r2SCAN predicts that CuPd4As2 (P4/mmm, tetragonal) has a Pd 4d contribution to N(EF) in states per eV per Pd atom of 0.64, a Cu 3d contribution to N(EF) in states per eV per Cu atom of 0.17, an As 4s contribution to N(EF) in states per eV per As atom of 0.19 and an As 4p contribution to N(EF) in states per eV per As atom of 0.77.

r2SCAN predicts that Ni3Fe (P-6m2, hexagonal) has a Fe 3d contribution to N(EF) in states per eV per Fe atom of 0.36 and a Ni 3d contribution to N(EF) in states per eV per Ni atom of 0.75.

r2SCAN gives ZnPd4La2P3 (P-4m2, tetragonal) a La 5d contribution to N(EF) in states per eV per La atom of 0.61, a La 4f contribution to N(EF) in states per eV per La atom of 0.11, a Pd 4d contribution to N(EF) in states per eV per Pd atom of 0.27, a Zn 3d contribution to N(EF) in states per eV per Zn atom of 0.010 and a P 3p contribution to N(EF) in states per eV per P atom of 0.38.

r2SCAN gives IrNi4Ca (Cmmm, orthorhombic) a Ca 3d contribution to N(EF) in states per eV per Ca atom of 0.14, a Ni 3d contribution to N(EF) in states per eV per Ni atom of 0.97 and an Ir 5d contribution to N(EF) in states per eV per Ir atom of 1.29.

r2SCAN predicts that Ga2La3Ge3 (Cmcm, orthorhombic) has a La 5d contribution to N(EF) in states per eV per La atom of 0.44, a La 4f contribution to N(EF) in states per eV per La atom of 0.065, a Ga 4s contribution to N(EF) in states per eV per Ga atom of 0.015, a Ga 4p contribution to N(EF) in states per eV per Ga atom of 0.20, a Ge 4s contribution to N(EF) in states per eV per Ge atom of 0.006 and a Ge 4p contribution to N(EF) in states per eV per Ge atom of 0.15.

r2SCAN predicts that Cr2W3V2 (R-3m, rhombohedral) has a V 3d contribution to N(EF) in states per eV per V atom of 0.43, a W 5d contribution to N(EF) in states per eV per W atom of 0.23 and a Cr 3d contribution to N(EF) in states per eV per Cr atom of 0.35.

r2SCAN gives Mo2V6Ta (C2/m, monoclinic) a Ta 5d contribution to N(EF) in states per eV per Ta atom of 0.65, a V 3d contribution to N(EF) in states per eV per V atom of 1.27 and a Mo 4d contribution to N(EF) in states per eV per Mo atom of 0.45.

r2SCAN gives La2CaSr (R3m, rhombohedral) a Sr 4d contribution to N(EF) in states per eV per Sr atom of 0.71, a Ca 3d contribution to N(EF) in states per eV per Ca atom of 0.38, a La 5d contribution to N(EF) in states per eV per La atom of 0.70 and a La 4f contribution to N(EF) in states per eV per La atom of 0.076.

r2SCAN gives Ag3Zr (Pmmn, orthorhombic) a Zr 4d contribution to N(EF) in states per eV per Zr atom of 1.76 and an Ag 4d contribution to N(EF) in states per eV per Ag atom of 0.073.

r2SCAN gives AuAs2Te (P2/m, monoclinic) an Au 5d contribution to N(EF) in states per eV per Au atom of 0.14, an As 4s contribution to N(EF) in states per eV per As atom of 0.029, an As 4p contribution to N(EF) in states per eV per As atom of 0.39, a Te 5s contribution to N(EF) in states per eV per Te atom of 0.038 and a Te 5p contribution to N(EF) in states per eV per Te atom of 0.43.

r2SCAN predicts that Pd4Sc3Ca (R-3m, rhombohedral) has a Ca 3d contribution to N(EF) in states per eV per Ca atom of 0.31, a Sc 3d contribution to N(EF) in states per eV per Sc atom of 0.70 and a Pd 4d contribution to N(EF) in states per eV per Pd atom of 0.14.

r2SCAN gives Ni14MoMg (P4/mmm, tetragonal) a Mo 4d contribution to N(EF) in states per eV per Mo atom of 0.81 and a Ni 3d contribution to N(EF) in states per eV per Ni atom of 0.96.

r2SCAN predicts that Co4ScGe2 (P42/mnm, tetragonal) has a Sc 3d contribution to N(EF) in states per eV per Sc atom of 0.54, a Co 3d contribution to N(EF) in states per eV per Co atom of 0.80, a Ge 4s contribution to N(EF) in states per eV per Ge atom of 0.031 and a Ge 4p contribution to N(EF) in states per eV per Ge atom of 0.29.

r2SCAN predicts that Ru12Zr2P7 (P-6, hexagonal) has a Zr 4d contribution to N(EF) in states per eV per Zr atom of 0.13, a Ru 4d contribution to N(EF) in states per eV per Ru atom of 0.17 and a P 3p contribution to N(EF) in states per eV per P atom of 0.031.

r2SCAN gives Ag8In2Al (C2/m) an Ag 4d contribution to N(EF) in states per eV per Ag atom of 0.045, an In 5s contribution to N(EF) in states per eV per In atom of 0.072, an In 5p contribution to N(EF) in states per eV per In atom of 0.51 and an Al 3p contribution to N(EF) in states per eV per Al atom of 0.50.

r2SCAN predicts that La4PdPt2 (C2/m) has a La 5d contribution to N(EF) in states per eV per La atom of 0.72, a La 4f contribution to N(EF) in states per eV per La atom of 0.077, a Pd 4d contribution to N(EF) in states per eV per Pd atom of 0.079 and a Pt 5d contribution to N(EF) in states per eV per Pt atom of 0.055.

r2SCAN predicts that Tb2Cu2In (P4/mbm) has a Tb 5d contribution to N(EF) in states per eV per Tb atom of 1.11, a Cu 3d contribution to N(EF) in states per eV per Cu atom of 0.095, an In 5s contribution to N(EF) in states per eV per In atom of 0.023 and an In 5p contribution to N(EF) in states per eV per In atom of 0.55.

r2SCAN gives Zn2Au2Y3Si4 (Immm, orthorhombic) an Y 4d contribution to N(EF) in states per eV per Y atom of 0.79, an Au 5d contribution to N(EF) in states per eV per Au atom of 0.10, a Zn 3d contribution to N(EF) in states per eV per Zn atom of 0.015 and a Si 3p contribution to N(EF) in states per eV per Si atom of 0.20.

r2SCAN gives Ga3CuSc3Ge2 (P-62m, hexagonal) a Sc 3d contribution to N(EF) in states per eV per Sc atom of 0.69, a Cu 3d contribution to N(EF) in states per eV per Cu atom of 0.14, a Ga 4s contribution to N(EF) in states per eV per Ga atom of 0.057, a Ga 4p contribution to N(EF) in states per eV per Ga atom of 0.18, a Ge 4s contribution to N(EF) in states per eV per Ge atom of 0.018 and a Ge 4p contribution to N(EF) in states per eV per Ge atom of 0.20.

r2SCAN gives Ni12SnGe3 (P4/mmm) a Ni 3d contribution to N(EF) in states per eV per Ni atom of 0.56, a Sn 5s contribution to N(EF) in states per eV per Sn atom of 0.001, a Sn 5p contribution to N(EF) in states per eV per Sn atom of 0.067, a Ge 4s contribution to N(EF) in states per eV per Ge atom of 0.00 and a Ge 4p contribution to N(EF) in states per eV per Ge atom of 0.065.

r2SCAN gives Pd4Mg3 (R-3, rhombohedral) a Pd 4d contribution to N(EF) in states per eV per Pd atom of 0.23.

r2SCAN predicts that Ti3PdTe6 (R-3, rhombohedral) has a Pd 4d contribution to N(EF) in states per eV per Pd atom of 0.45, a Ti 3d contribution to N(EF) in states per eV per Ti atom of 0.86, a Te 5s contribution to N(EF) in states per eV per Te atom of 0.016 and a Te 5p contribution to N(EF) in states per eV per Te atom of 0.24.

r2SCAN gives TiMoGe (Pnma) a Ti 3d contribution to N(EF) in states per eV per Ti atom of 0.71, a Mo 4d contribution to N(EF) in states per eV per Mo atom of 0.52, a Ge 4s contribution to N(EF) in states per eV per Ge atom of 0.007 and a Ge 4p contribution to N(EF) in states per eV per Ge atom of 0.074.

r2SCAN predicts that Pt12NbTi3 (P4/mmm, tetragonal) has a Ti 3d contribution to N(EF) in states per eV per Ti atom of 1.20, a Nb 4d contribution to N(EF) in states per eV per Nb atom of 1.95 and a Pt 5d contribution to N(EF) in states per eV per Pt atom of 0.20.

r2SCAN+U+rVV10 predicts that Cu4Sr3KCl12 (R32, rhombohedral) has a Sr 4d contribution to N(EF) in states per eV per Sr atom of 0.052, a Cu 3d contribution to N(EF) in states per eV per Cu atom of 2.06 and a Cl 3p contribution to N(EF) in states per eV per Cl atom of 0.34.

r2SCAN gives Pt4Ca2Si3Sb (P-4m2, tetragonal) a Ca 3d contribution to N(EF) in states per eV per Ca atom of 0.30, a Pt 5d contribution to N(EF) in states per eV per Pt atom of 0.29, a Si 3p contribution to N(EF) in states per eV per Si atom of 0.42, a Sb 5s contribution to N(EF) in states per eV per Sb atom of 0.069 and a Sb 5p contribution to N(EF) in states per eV per Sb atom of 0.24.

r2SCAN predicts that Cu2Pd4Nb (P1, triclinic) has a Nb 4d contribution to N(EF) in states per eV per Nb atom of 1.40, a Pd 4d contribution to N(EF) in states per eV per Pd atom of 0.26 and a Cu 3d contribution to N(EF) in states per eV per Cu atom of 0.12.

r2SCAN gives AlCuCoSc (F-43m, cubic) a Sc 3d contribution to N(EF) in states per eV per Sc atom of 0.64, a Co 3d contribution to N(EF) in states per eV per Co atom of 0.39, a Cu 3d contribution to N(EF) in states per eV per Cu atom of 0.13 and an Al 3p contribution to N(EF) in states per eV per Al atom of 0.35.

r2SCAN gives AgPd5La6 (Immm, orthorhombic) a La 5d contribution to N(EF) in states per eV per La atom of 1.04, a La 4f contribution to N(EF) in states per eV per La atom of 0.12, a Pd 4d contribution to N(EF) in states per eV per Pd atom of 0.19 and an Ag 4d contribution to N(EF) in states per eV per Ag atom of 0.075.

r2SCAN predicts that Al4Ga3InSr2 (P-4m2, tetragonal) has a Sr 4d contribution to N(EF) in states per eV per Sr atom of 0.18, an In 5s contribution to N(EF) in states per eV per In atom of 0.053, an In 5p contribution to N(EF) in states per eV per In atom of 0.16, a Ga 4s contribution to N(EF) in states per eV per Ga atom of 0.048, a Ga 4p contribution to N(EF) in states per eV per Ga atom of 0.20 and an Al 3p contribution to N(EF) in states per eV per Al atom of 0.16.

r2SCAN predicts that Zr3Co2Ir (Cmmm) has a Zr 4d contribution to N(EF) in states per eV per Zr atom of 0.74, a Co 3d contribution to N(EF) in states per eV per Co atom of 0.22 and an Ir 5d contribution to N(EF) in states per eV per Ir atom of 0.36.

r2SCAN predicts that Fe4ZrP2 (P42/mnm, tetragonal) has a Zr 4d contribution to N(EF) in states per eV per Zr atom of 0.44, a Fe 3d contribution to N(EF) in states per eV per Fe atom of 0.71 and a P 3p contribution to N(EF) in states per eV per P atom of 0.14.